We ran r2SCAN+rVV10 on Ca6AuSb2 [No. 189] and found that its maximum ρλ over the transport axes is 621 ×10⁻¹⁶ Ω m². When TiRuSn [No. 62] is calculated with r²SCAN, the maximum ρλ over the transport axes is 30.7 ×10⁻¹⁶ Ω m² and the spin polarisation of the current is 9 %. We ran r²SCAN on RuRhPt2 [No. 8] and found that its maximum ρλ over the transport axes is 13.5 ×10⁻¹⁶ Ω m². When Sc3Hf3MnSb2 [No. 189] is calculated with r²SCAN, the maximum ρλ over the transport axes is 41.6 ×10⁻¹⁶ Ω m² and the spin polarisation of the current is 32 %. When MoMnPd4 [No. 123] is calculated with r²SCAN, the maximum ρλ over the transport axes is 31.8 ×10⁻¹⁶ Ω m². When SrGaGe [No. 156] is calculated with r²SCAN, the maximum ρλ over the transport axes is 22.5 ×10⁻¹⁶ Ω m². When YHfNi2P2 [No. 194] is calculated with r²SCAN, the maximum ρλ over the transport axes is 21.0 ×10⁻¹⁶ Ω m². We ran r²SCAN on BaCaAl4 [No. 164] and found that its maximum ρλ over the transport axes is 24.4 ×10⁻¹⁶ Ω m². When V2NiRh9 [No. 123] is calculated with r²SCAN, the maximum ρλ over the transport axes is 13.1 ×10⁻¹⁶ Ω m². When Sc8PtAg2 [No. 12] is calculated with r²SCAN, the maximum ρλ over the transport axes is 99.8 ×10⁻¹⁶ Ω m². When Pd5CuAs [No. 123] is calculated with r²SCAN, the maximum ρλ over the transport axes is 13.1 ×10⁻¹⁶ Ω m². When Y4NiRu2 [No. 166] is calculated with r²SCAN, the maximum ρλ over the transport axes is 25.8 ×10⁻¹⁶ Ω m². When La12Ga6C [No. 148] is calculated with r²SCAN, the maximum ρλ over the transport axes is 55.1 ×10⁻¹⁶ Ω m² and the spin polarisation of the current is 3 %. We ran r²SCAN on CaLaCu2Ge4 [No. 38] and found that its maximum ρλ over the transport axes is 33.1 ×10⁻¹⁶ Ω m². When La2Cr2Si2N [No. 12] is calculated with r²SCAN, the maximum ρλ over the transport axes is 255 ×10⁻¹⁶ Ω m². When Gd2AuAl6Si4 [No. 166] is calculated with r²SCAN, the maximum ρλ over the transport axes is 138 ×10⁻¹⁶ Ω m² and the spin polarisation of the current is 5 %. We ran r²SCAN on Ba2Au4In3Sb [P-4m2] and found that its maximum ρλ over the transport axes is 52.7 ×10⁻¹⁶ Ω m². We ran r²SCAN on Ca5MgCu4 [C2/m] and found that its maximum ρλ over the transport axes is 22.0 ×10⁻¹⁶ Ω m². When VNiAl2 [No. 123] is calculated with r²SCAN, the maximum ρλ over the transport axes is 18.9 ×10⁻¹⁶ Ω m². We ran r²SCAN on Sc5Sn [No. 65] and found that its maximum ρλ over the transport axes is 35.1 ×10⁻¹⁶ Ω m² and its spin polarisation of the current is -1 %. We ran r²SCAN on Rh3BSb [No. 2] and found that its maximum ρλ over the transport axes is 40.9 ×10⁻¹⁶ Ω m². We ran r²SCAN on Ca5Rh12Ga7 [No. 166] and found that its maximum ρλ over the transport axes is 23.7 ×10⁻¹⁶ Ω m². When VFe5 [No. 123] is calculated with r²SCAN, the maximum ρλ over the transport axes is 12.3 ×10⁻¹⁶ Ω m² and the spin polarisation of the current is 2 %. We ran r²SCAN on YSc2Ni [No. 62] and found that its maximum ρλ over the transport axes is 57.1 ×10⁻¹⁶ Ω m² and its spin polarisation of the current is -5 %. We ran r²SCAN on Zr2Pd2Bi [No. 127] and found that its maximum ρλ over the transport axes is 37.0 ×10⁻¹⁶ Ω m². We ran r²SCAN on Pd2ZnIn [No. 123] and found that its maximum ρλ over the transport axes is 9.60 ×10⁻¹⁶ Ω m². When CaMn8S16 [No. 164] is calculated with r2SCAN+rVV10, the maximum ρλ over the transport axes is 183 ×10⁻¹⁶ Ω m² and the spin polarisation of the current is 100 %. When Tl5Sn3Br12 [No. 189] is calculated with r2SCAN+rVV10, the maximum ρλ over the transport axes is 286 ×10⁻¹⁶ Ω m². When VPt9Sn2 [P4/mmm] is calculated with r²SCAN, the maximum ρλ over the transport axes is 37.3 ×10⁻¹⁶ Ω m² and the spin polarisation of the current is 23 %. We ran r²SCAN on La2Pd4SbAs3 [P-4m2] and found that its maximum ρλ over the transport axes is 31.3 ×10⁻¹⁶ Ω m². When MgZn2In [No. 38] is calculated with r²SCAN, the maximum ρλ over the transport axes is 14.7 ×10⁻¹⁶ Ω m². When Zr2Pd4Cu3 [No. 12] is calculated with r²SCAN, the maximum ρλ over the transport axes is 24.0 ×10⁻¹⁶ Ω m².